Within PBEsol+DMFT, nickel aluminum germanide (NiAl4Ge) (P4/mmm) is found to have a Sommerfeld coefficient γ of 4.392 mJ/(mol K²).